Crystal & Space group & Case & Functional & Remark & net magnetic moment μ [Bohr magnetons per atom] \\
\hline
cubic manganese hexafluorozirconate & - & -1% biaxial strain in the (001) plane & r2SCAN+rVV10 & - & 0.62 \\
Ce2Br5 & P21/m & - & r2SCAN+U & - & 0.43 \\
Cu2ScLaSi2 & P-3m1 & - & r2SCAN & - & 0.00 \\
Pt6NiFe5 & Cmmm & - & r2SCAN & - & 1.64 \\
Pb2TiO4 & Pnma & - & HSE06 & - & 0.00 \\
SnFe5 & C2/m & - & r2SCAN & - & 2.17 \\
Na3Sc3RhO8 & R-3m & - & r2SCAN & - & 0.00 \\
Cu3Co5 & Pmm2 & on the lattice of Rh3Co5 & PBEsol & - & 1.05 \\
Ru2CrV & P4/mmm & - & PBEsol & - & 0.62 \\
stannite-type copper cadmium tin selenide & - & - & r2SCAN & - & 0.00 \\
Pd2NiMg3 & P4/mmm & - & r2SCAN & - & 0.04 \\
VZr7SrO16 & P1 & - & r2SCAN0 & the magnetic order is undecided & 0.12 \\
Co2HfB2 & I4/mmm & - & r2SCAN & - & 0.00 \\
NiPd3PtFe5 & P4mm & -1.5% biaxial strain in the (100) plane & PBEsol & - & 1.61 \\
BaAmO3 (barium americate) & C2/c & - & r2SCAN & - & 0.00 \\
ScCsO2 & P63/mmc & - & r2SCAN & - & 0.00 \\
NbFeIrNi & Pmmm & spins up-up-down & LDA & - & 0.16 \\
BaGa2Te4 & Cccm & - & r2SCAN+rVV10 & - & 0.00 \\
MoCs2OBr5 & I4mm & -1.5% biaxial strain in the (001) plane & AM05 & - & 0.11 \\
URb2SCl5 & I4mm & - & r2SCAN+U & - & 0.00 \\
Ge2Se3 & P21/c & - & optB86b-vdW & - & 0.00 \\
BaC6 & P63/mmc & - & r2SCAN & - & 0.00 \\
MnFe & P4/mmm & - & r2SCAN & - & 1.25 \\
Pu3CaRb4O8 & R-3m & - & r2SCAN & - & 0.88 \\
Al2Mn & P4/mmm & on the lattice of MnGa2 & r2SCAN & - & 0.62 \\
MgFe2O3 & C2/m & at 4.5 GPa & r2SCAN+rVV10 & not the ground state & 0.00 \\
Hf3ZnN & Cmcm & - & r2SCAN+rVV10 & - & 0.00 \\
AlCuSc2 & Amm2 & - & r2SCAN & - & 0.14 \\
MnGaAl3 & Imma & - & r2SCAN & - & 0.00 \\
Hf4CuN3 & R-3m & - & r2SCAN & - & 0.00 \\
NiGe (nickel germanide) & P63/mmc & on the lattice of NiSn & LDA & - & 0.00 \\